First-principles data

## Na2ZrS3 (C2/m)
r2SCAN results
nearest-neighbour Zr–S distance: 2.57 angstrom
nearest-neighbour Na–S distance: 2.74 angstrom

## monoclinic As₆Cs₃Pa₂U (C2/m, no. 12)
r2SCAN+rVV10 results
nearest-neighbour U–As distance: 2.84 angstrom
nearest-neighbour Pa–As distance: 2.85 angstrom
nearest-neighbour Cs–As distance: 3.67 angstrom

## orthorhombic HfO₂ (Pbcn, no. 60)
r2SCAN results
nearest-neighbour Hf–O distance: 2.03 angstrom

## monoclinic CdCl₉Cs₃Cu₂ (C2/m, no. 12)
r2SCAN+U+rVV10 results
nearest-neighbour Cu–Cl distance: 2.30 angstrom
nearest-neighbour Cd–Cl distance: 2.46 angstrom
nearest-neighbour Cs–Cl distance: 3.47 angstrom